Computed values

When Pa-3 PdSb2(110) on P-1 Te3SeO8(001) is calculated with r²SCAN+rVV10, the minimum interfacial distance is 2.64 Å and the interface dipole is 0.471 eV.

We ran a learned potential, on a structure that the potential relaxed and DFT didn't on B4C4Na3 (#187) and found that its MLIP-relaxed volume (no DFT relaxation) is 10.15 Å³/atom, its ΔE_f with both energy and relaxation from an ML potential instead of DFT is -0.040 eV per atom and its MLP-predicted formation energy with respect to competing phases for a structure relaxed by the MLP only, without DFT is 100 meV atom⁻¹.

Experimentally, HgCl2 (Pnma) has a band gap of 4.4 eV. We ran DD-r²SCANH with spin-orbit coupling on HgCl2 (Pnma) (on the r2SCAN+rVV10 structure) and found that its calculated E_g (direct) is 5.29 eV.

We ran DFT (r2SCAN) on Pd5Sn (Cmme) and found that its resistivity–mean free path product along the worst axis is 18.3 ×10⁻¹⁶ Ω m².